Simulation summary

Formula & Space group & Functional & Remark & Result \\
\hline
cubic BaScInWO$_6$ & No. 216 & DFT (r2SCAN) & - & unit-cell volume (Z = 4) 540.0 Å³ \\
tetragonal BaRuNiAs$_2$ & No. 119 & SevenNet-0 (machine-learned potential) & doubtful: it relaxed to a cell whose proportions differ from the given one's by over 8% & unit-cell volume (Z = 2) 209.9 Å³; volume per atom 20.99 Å³ \\